With MACE-MPA-0+D3(BJ) (machine-learned potential), we obtain for HgInBr4 in P-1 a cell volume V of 410.8 Å³ and a number of formula units Z of 2.
With PBEsol, we obtain for DyCu2Ge2 in I4/mmm a cell volume V of 162.3 Å³ and a number of formula units Z of 2.
With PET-MAD-S 1.6 (machine-learned potential), we obtain for monoclinic C6GeSn3 in Cm, No. 8 a cell volume V of 323.0 Å³, a number of formula units Z of 2 and a volume per atom of 16.15 Å³.
With r2SCAN, we obtain for cubic cesium thallium trichloride in Fm-3m, No. 225 a cell volume V (40 atoms) of 1394 Å³ and a volume per atom of 34.86 Å³.
With PBE, we obtain for tetragonal intermetallic Ni4MnCu3 in I4/mmm, No. 139 a cell volume V of 183.7 Å³, a number of atoms in the cell of 16 and a volume per atom of 11.48 Å³.
With PET-MAD-S 1.6 (machine-learned potential), we obtain for orthorhombic As3In5N2 in Imm2, No. 44 a cell volume V of 448.6 Å³, a number of formula units Z of 2 and a volume per atom of 22.43 Å³.
Calculations on HfNbCN in Pmma with r2SCAN yield a cell volume V (Z = 2) of 92.04 Å³ and a volume per atom of 11.50 Å³.
Calculations on orthorhombic AlGa4N2P2Sb in Imm2, No. 44 with r2SCAN-L yield a cell volume V of 348.4 Å³, a number of atoms in the cell of 20 and a volume per atom of 17.42 Å³.
Calculations on HoVB4 in Cmmm with r2SCAN yield a cell volume V (Z = 4) of 237.4 Å³.
With r2SCAN, we obtain for δ′-niobium nitride in P63/mmc, No. 194 a cell volume V (Z = 2) of 42.62 Å³.
Calculations on tetragonal Cl2O6Te5Th6 in I4mm, No. 107 with r2SCAN+rVV10 yield a cell volume V (Z = 2) of 828.8 Å³.
Calculations on rhombohedral YNbN2 (yttrium niobium nitride) in R-3m, No. 166 with HSE06 yield a cell volume V (hexagonal axes) of 144.7 Å³ and a number of atoms in the cell of 12.
Calculations on orthorhombic tantalum phosphide in Cmcm, No. 63 with PET-MAD-S 1.6 (machine-learned potential) yield a cell volume V of 119.6 Å³ and a number of atoms in the cell of 8.
With r2SCAN+rVV10, we obtain for orthorhombic Ba3Cl2Ge in Immm, No. 71 a cell volume V of 425.6 Å³ and a number of formula units Z of 2.
Calculations on trigonal intermetallic BaLaCu2Bi2 in P-3m1, No. 164 with optPBE-vdW yield a cell volume V (Z = 1) of 174.7 Å³.
With PET-OMat-S (machine-learned potential), we obtain for PbZn3S4 in P-43m a cell volume V (Z = 1) of 190.2 Å³.